According to DFT (r2SCAN), Al₃₉AsP₄₀(201̄) (space group Cm) (remark: perhaps lowered by a distortion) has a surface energy of 1.1 J/m².
According to TPSSh, Ba₂UMnO₆ (space group Fm3̄m) has a theoretical band gap of 0.8 eV.